MgAu(111)/Bi$_2$Te$_3$(0001) by r2SCAN+rVV10 (remark: this method failed a lab check: work of separation) → work of separation 0.756 J m-2
Ba$_3$Nb$_2$O$_8$(01-12)/Ca$_2$SnO$_4$(010) by r2SCAN+rVV10 → work of separation 1.45 J m-2, shortest nearest-neighbour distance across the interface 2.05 Å, potential step due to the interface dipole -1.50 eV